When Hf6CoIr5 (P2/m, #10) is calculated with r2SCAN, the calculated band gap including spin-orbit coupling is 0.00 eV. When Y2Ir3Al5 (Cmc21, #36) is calculated with r2SCAN, the calculated band gap including spin-orbit coupling is 0.00 eV. We ran r2SCAN on W2Mo3 (I4/mmm) and found that its calculated band gap including spin-orbit coupling is 0.00 eV. When Yb2CdSb2 (Cmc21, #36) is calculated with HSE06, the calculated band gap including spin-orbit coupling is 0.00 eV. We ran r2SCAN on Hf4AuInC2 (P-6m2, #187) and found that its calculated band gap including spin-orbit coupling is 0.00 eV. When Ta2Ni (Fmmm, #69) is calculated with r2SCAN, the calculated band gap including spin-orbit coupling is 0.00 eV. As measured, Ta2Ni (C16, I4/mcm) has a band gap of 0 eV (a metal, no gap). When ScHfZr4Si4 (P4/m, #83) is calculated with r2SCAN, the calculated band gap including spin-orbit coupling is 0.00 eV. When TaPd8Au2 (C2/m, #12) is calculated with r2SCAN, the calculated band gap including spin-orbit coupling is 0.00 eV. When AuGa2Se4 (P-42m, #111) is calculated with r2SCAN+rVV10, the calculated band gap including spin-orbit coupling is 0.00 eV. When CoSnAs (P21/c, #14) is calculated with HSE06, the calculated band gap including spin-orbit coupling is 0.00 eV. We ran r2SCAN+rVV10 on PuBr2F4 (P-1) and found that its calculated band gap including spin-orbit coupling is 0.00 eV. When Sc4Sn2C (I4/mmm, #139) is calculated with HSE06, the calculated band gap including spin-orbit coupling is 0.00 eV.